{"compound": "AlPtSr", "space_group": "Pbcm, No. 57", "method": "DFT (r2SCAN)", "stiffness matrix element C44 [GPa]": 58.1, "stiffness matrix element C55 [GPa]": 28.5, "stiffness matrix element C66 [GPa]": 20.2}
{"compound": "Sn2Th", "space_group": "Cmcm, No. 63", "method": "DFT (r2SCAN)", "stiffness matrix element C11 [GPa]": 122, "stiffness matrix element C12 [GPa]": 59.0, "stiffness matrix element C13 [GPa]": 65.1, "stiffness matrix element C22 [GPa]": 88.8, "stiffness matrix element C23 [GPa]": 51.4, "stiffness matrix element C33 [GPa]": 140}